Formula	Symmetry	Theory	Result
K₃Br₂ClF₆	C2/m, monoclinic	r²SCAN	unit-cell volume 564.5 Å³; number of atoms in the cell 24
Mg4Rh3Ir	R-3m	PET-OMat-S (machine-learned potential)	unit-cell volume (hexagonal axes, 24 atoms) 365.1 Å³
Co₂P₅O₁₆	P2/c, monoclinic	r2SCAN+U	unit-cell volume 581.0 Å³; number of atoms in the cell 46; volume per atom 12.63 Å³
BiGaSe₂Te	R3m, rhombohedral	PET-MAD-S 1.6+D3(BJ) (machine-learned potential)	unit-cell volume (hexagonal axes) 404.5 Å³; number of atoms in the cell 15
AlB2-type ZrB₂	-	r2SCAN+D3(BJ)-ATM	unit-cell volume (Z = 1) 30.62 Å³
Nb2RhAl3	P63/mmc	r²SCAN	unit-cell volume (Z = 2) 184.9 Å³
yttrium scandium gallium oxide (Y₃Sc₂Ga₃O₁₂)	Ia3̄d, cubic	r²SCAN	unit-cell volume (Z = 8) 1946 Å³
Os5Ga2Si6	I4122	r2SCAN+rVV10	unit-cell volume (Z = 4) 725.4 Å³
GaSc₂BN₄	Pm, monoclinic	PET-OMat-S (machine-learned potential)	unit-cell volume 85.43 Å³; number of formula units Z 1
SnSi₄Te₄Se	R3m, rhombohedral	vdW-DF-cx	unit-cell volume (hexagonal axes) 747.6 Å³; number of formula units Z 3; volume per atom 24.92 Å³
intermetallic Ag₁₂In₃Sn	P4/mmm, tetragonal	HSEsol	unit-cell volume 287.1 Å³; number of atoms in the cell 16; volume per atom 17.95 Å³
lutetium gallium silicide (Lu₂GaSi₂)	Immm, orthorhombic	r²SCAN	unit-cell volume 189.7 Å³; number of formula units Z 2; volume per atom 18.97 Å³
Ta₂WNbMo₂C₃N₃	Cm, monoclinic	rev-vdW-DF2	unit-cell volume 249.9 Å³; number of formula units Z 2; volume per atom 10.41 Å³
HfRh2Be	Fm-3m	r²SCAN	unit-cell volume (16 atoms) 226.7 Å³
intermetallic Lu₂Cd	P6₃/mmc, hexagonal	r²SCAN	unit-cell volume 154.1 Å³; number of formula units Z 2
H₃PO₄	Cm, monoclinic	r2SCAN+D3(BJ)	unit-cell volume 139.6 Å³; number of formula units Z 2; volume per atom 8.724 Å³